DFT results

Compound, Method, Remark, Result
"Fm-3m Al(100) on F-43m AlAs(100), fit 2", r2SCAN+rVV10, this method failed a lab check: work of separation, work of separation 1.29 J/m²
cubic Pt(111) deposited on orthorhombic ZrSi2(021), r2SCAN+rVV10, -, work of separation 4.53 J/m²; shortest distance across 2.24 Å; contact potential 0.953 eV
hexagonal Tm(0001) deposited on tetragonal Sr2Nb5O9(001), r2SCAN+rVV10, -, work of separation 2.48 J/m²; shortest distance across 2.28 Å; contact potential 0.64 eV
cubic SrO(100) deposited on tetragonal Ba3SiO5(001), r2SCAN+rVV10, -, work of separation 0.586 J/m²; shortest distance across 2.42 Å; interface dipole 0.567 eV